According to r2SCAN, amorphous Si59Mg28Zr8Y5 oxynitride with 15% N (remark: a learned potential made the glass) has a static dielectric constant of 8.203.
At the r2SCAN level, amorphous Si91Mg9 oxynitride with 41% N (remark: a learned potential made the glass) shows a static dielectric constant of 6.932.